* Sr2AgAuPd2Si4 in C222: HSE06 hybrid DFT electronic density of states near the Fermi level (within about 0.2 eV) 0.309 states/eV per atom, G_Hill 47.73 GPa, VRH Young's modulus 122.6 GPa, ν_VRH 0.284, isotropic aggregate VP 4.768 km s⁻¹, shear sound speed (polycrystalline) 2.618 km s⁻¹
* CaCo2Si2 in I4/mmm, no. 139: r2SCAN meta-GGA average energy of a set of vacancies 2.41 eV
* AuPd2Ra2 in Cmce, no. 64: r2SCAN meta-GGA mean atomic volume 28 Å³/atom
* A15 GeMo3: isotropic Eliashberg theory in r²SCAN isotropic Eliashberg Tc (r2SCAN) 1.2 K; vs expt.: superconducting temperature 1.43 K (A15)